Within HSE, Pt substituting for Li (site 3 of 3) in β-Li3TaO4 [C2/c] (1 in 12) is found to have a lattice constant a of 8.259 Å, a lattice constant b of 8.457 Å, a lattice constant c of 9.906 Å, a mean distance from the doped site to its 6 nearest neighbours of 2.373 Å and a change in volume per atom of 5.752 %. Within r2SCAN+rVV10, YGe3(010)/YSb(100) is found to have a shortest distance across of 2.74 Å and a contact potential of 0.845 eV. Within r2SCAN with spin–orbit coupling, mobile holes (h⁺) in monoclinic diyttrium triselenide (Y2Se3) [C2/m] is found to have a Seebeck coefficient at 300 K (doping 1e+18 per cm³) of 464 μV/K, a Seebeck coefficient at 300 K (doping 1e+19 per cm³) of 274 μV/K, a Seebeck coefficient at 300 K (doping 1e+20 per cm³) of 121 μV/K and a Seebeck coefficient at 300 K (doping 1e+21 per cm³) of 35 μV/K. Within r²SCAN, the (10-12) surface of Mg3Zr2S5 [P63/mmc] is found to have a surface energy of 1.16 J/m2.